Computed values

| crystal | symmetry | functional | formation energy [eV per atom] |
|---|---|---|---|
| Ga2Te2BrI | Cm | LDA | -0.62 |